Calculated properties

With r²SCAN, we obtain for In1 Ni2 Pr2 (P4/mbm) an rms Fermi velocity of 0.42 ×10⁶ m/s, a logarithmic average phonon frequency ω_log of 10 meV, a coupling-weighted RMS phonon energy of 12 meV, a product λ⟨ω²⟩ of electron-phonon coupling strength and mean-square phonon energy of 73 meV², an energy below which phonons contribute 50% of the EPC constant λ of 10 meV and a maximum phonon energy of 21 meV.
Calculations on Sc4HfN4 (R-3m) with r²SCAN yield an rms Fermi velocity of 0.42 ×10⁶ m/s, a logarithmic average phonon frequency ω_log of 38 meV, a coupling-weighted RMS phonon energy of 45 meV, a product λ⟨ω²⟩ of electron-phonon coupling strength and mean-square phonon energy of 760 meV², an energy below which phonons contribute 50% of the EPC constant λ of 39 meV and a maximum phonon energy of 73 meV.
With r²SCAN, we obtain for Pt1 Zn3 (I4/mmm) an rms Fermi velocity of 1.07 ×10⁶ m/s, a logarithmic average phonon frequency ω_log of 11 meV, a coupling-weighted RMS phonon energy of 13 meV, a product λ⟨ω²⟩ of electron-phonon coupling strength and mean-square phonon energy of 66 meV², an energy below which phonons contribute 50% of the EPC constant λ of 10 meV and a maximum phonon energy of 27 meV.